Computed values

orthorhombic LiInSe2, Se-on-In antisite (SeIn) | r2SCAN+rVV10 with HSE06 band edges | zero-phonon line energy E_ZPL for capture of a hole by the defect with charge -1: 1.43 eV | relaxation energy for hole capture in charge state -1: 0.44 eV | ⟨ħω⟩ (h⁺ capture, initial q = -1): 18 meV | lower bound on the HR factor for hole capture at charge -1: 23.8 | classical activation barrier to radiationless hole capture at a centre of charge -1: 0.56 eV | photoluminescence peak energy for radiative recombination of a valence-band hole with the defect in charge state -1: 0.99 eV
Ba4Ti3O10 (space group Fmm2), substitutional Al impurity at the Ti site (AlTi), 8c (0, 0.14, 0.49) | r2SCAN with HSE06 band edges | zero-phonon line energy E_ZPL for capture of an electron by the defect with charge 0: 2.97 eV | E_rel (e⁻ capture at q = 0): 1.12 eV | average vibrational quantum for electron capture by a centre of charge 0: 54 meV | lower bound on the electron–phonon coupling strength (Huang–Rhys S) for electron capture at defect charge 0: 20.7 | configuration-coordinate crossing-point barrier for electron capture by the 0 charge state: 0.77 eV | PL band maximum ħω_max for radiative capture of a CBM electron in charge state 0: 1.85 eV
Rb2SrThS4 (space group P2/m), substitutional Ba impurity at the Rb site (BaRb), site multiplicity 1, Wyckoff letter e, coordinates 0.5 0.5 0 | r2SCAN+rVV10 with HSE06 band edges (remark: further charges may be stable) | zero-phonon line energy E_ZPL for capture of a hole by the defect with charge 0: 2.91 eV | relaxation energy for hole capture in charge state 0: 0.38 eV | ⟨ħω⟩ (h⁺ capture, initial q = 0): 28 meV | lower bound on the HR factor for hole capture at charge 0: 13.8 | classical activation barrier to radiationless hole capture at a centre of charge 0: 4.16 eV | photoluminescence peak energy for radiative recombination of a valence-band hole with the defect in charge state 0: 2.52 eV
Mg2TeSe (space group Cm), substitutional F impurity at the Se site (FSe), Wyckoff site 2a, x = 0.93, y = 0, z = 0.29 | r2SCAN+rVV10 with HSE06 band edges | zero-phonon line energy E_ZPL for capture of a hole by the defect with charge 0: 2.20 eV | relaxation energy for hole capture in charge state 0: 1.21 eV | ⟨ħω⟩ (h⁺ capture, initial q = 0): 22 meV | lower bound on the HR factor for hole capture at charge 0: 55.7 | classical activation barrier to radiationless hole capture at a centre of charge 0: 0.20 eV | photoluminescence peak energy for radiative recombination of a valence-band hole with the defect in charge state 0: 0.99 eV
Ca2Ge3O8 (space group C2/m), Co on Ge's site, site 2a at 0 0 0 | r2SCAN with HSE06 band edges | zero-phonon line energy E_ZPL for capture of a hole by the defect with charge -1: 2.57 eV | relaxation energy for hole capture in charge state -1: 0.73 eV | ⟨ħω⟩ (h⁺ capture, initial q = -1): 71 meV | lower bound on the HR factor for hole capture at charge -1: 10.2 | classical activation barrier to radiationless hole capture at a centre of charge -1: 1.17 eV | photoluminescence peak energy for radiative recombination of a valence-band hole with the defect in charge state -1: 1.85 eV
Cu2MoSe4 (space group P-42m), native Se interstitial (Se_i) | r2SCAN+rVV10 with HSE06 band edges | zero-phonon line energy E_ZPL for capture of an electron by the defect with charge +1: 0.93 eV | E_rel (e⁻ capture at q = +1): 0.18 eV | PL band maximum ħω_max for radiative capture of a CBM electron in charge state +1: 0.75 eV | PL FWHM (300 K, electron capture, initial charge +1): 0.23 eV
CaGa2S4 (space group Fddd), Ga on Ca's site, site 8a at 0.12 0.12 0.12 | r2SCAN with HSE06 band edges | zero-phonon line energy E_ZPL for capture of an electron by the defect with charge 0: 2.39 eV | E_rel (e⁻ capture at q = 0): 0.81 eV | average vibrational quantum for electron capture by a centre of charge 0: 25 meV | lower bound on the electron–phonon coupling strength (Huang–Rhys S) for electron capture at defect charge 0: 32.2 | configuration-coordinate crossing-point barrier for electron capture by the 0 charge state: 0.77 eV | PL band maximum ħω_max for radiative capture of a CBM electron in charge state 0: 1.58 eV
BiIn2GaS6 (space group P21/m), In-on-Bi antisite (InBi) | r2SCAN+rVV10 with HSE06 band edges (remark: further charges may be stable) | zero-phonon line energy E_ZPL for capture of a hole by the defect with charge -1: 1.98 eV | relaxation energy for hole capture in charge state -1: 0.45 eV | ⟨ħω⟩ (h⁺ capture, initial q = -1): 24 meV | lower bound on the HR factor for hole capture at charge -1: 18.4 | classical activation barrier to radiationless hole capture at a centre of charge -1: 1.31 eV | photoluminescence peak energy for radiative recombination of a valence-band hole with the defect in charge state -1: 1.53 eV